formula	space group	case	functional	result
Yb2Au3Sn2	R-3m	-	r2SCAN	optical dielectric constant (real part, 633 nm) -0.26; Im(ε) at 633 nm 25
YFe4Al8	I4/mmm	(101) surface, ending in YFe2Al2 over Al and, on the other side, ending in Al over Al and Fe2Al2	r2SCAN	averaged surface energy E_surf 1.85 J/m²; average isotropic surface stress (positive = tensile) 0.6 N/m
tetragonal Sc5Mg2Rh2Cu	P4/mbm	-	r2SCAN	ρ × λ (worst axis) 26.7 ×10⁻¹⁶ Ω m²
rhombohedral MgScAlO4	R3m	-	HSE06	computed Eg 6.11 eV